formula & space group & functional & remark & bulk modulus B$_{0}$ [GPa] \\
\hline
Hg3Zn3S2Te4 & P3m1 & GGA-PBEsol & - & 49 \\
Tb$_{2}$Ni$_{2}$Al & Immm & r²SCAN & - & 96 \\
MnCo2InC & P4/mmm & r²SCAN & - & 139 \\
alpha-MnSe & - & r²SCAN & - & 72 \\
ZrScInAl & I4/mmm & GGA-PBEsol & - & 92 \\
FePt$_{2}$Ni$_{6}$ & C2/m & SevenNet-0 (machine-learned potential) & - & 239 \\
Ti4C2AsS & P-6m2 & r²SCAN & - & 185 \\
Nb$_{2}$Ru$_{5}$ & R$\bar{3}$m & PET-OMAD-S (machine-learned potential) & - & 260 \\
Tl$_{2}$PdBrCl$_{3}$ & Amm2 & r2SCAN+rVV10 & - & 19 \\
Ir$_{2}$RhCo$_{4}$Ni & P4/mmm & rVV10 & doubtful & 186 \\
Sc$_{2}$AsP & R$\bar{3}$m & r²SCAN & - & 97 \\
Y$_{3}$CoB$_{7}$ & Cmcm & r²SCAN & - & 159 \\
Ba$_{2}$PtAu$_{2}$ & C2/m & r²SCAN & - & 48 \\
PrIr4B4 & P42/n & r²SCAN & - & 245 \\
MgRhB & P6$_{2}$22 & r²SCAN & - & 172 \\
V$_{12}$Co$_{3}$Pd & Fm$\bar{3}$ & MACE-MPA-0 (machine-learned potential) & - & 160 \\